Within OFR2, Heusler Ru2HfSn (space group Fm-3m) is found to have a conventional cell volume of 259.2 Å³, a number of formula units Z of 4 and a volume per atom of 16.20 Å³.
Ni$_3$Pd (space group Pmmm, orthorhombic) was studied in PBE, where its unit cell volume equals 48.44 Å³ and its number of formula units Z equals 1.
Within HSE06, cubic antiperovskite Li$_3$SH is found to have a unit-cell volume of 53.80 Å³ and a number of formula units Z of 1.
Within r2SCAN, Al$_2$Ga$_9$In$_3$ (space group Immm, orthorhombic) is found to have a conventional cell volume (Z = 2) of 551.9 Å³.